{"compound": "Zn₂Be₂Se₃S", "space_group": "Pmn2₁, no. 31", "method": "DFT-HSE06", "hole Fermi surface complexity factor (HSE06)": 1.0, "smallest principal hole effective mass (HSE06) [m_e]": 0.37, "m_h* in the heaviest direction (HSE06) [m_e]": 1.30, "smallest HSE06 direct gap between the top two valence bands near the band edge [eV]": 0.10, "assured HSE06 complexity factor for holes": 1.0, "assured hole density-of-states effective mass (HSE06) [m_e]": 0.64}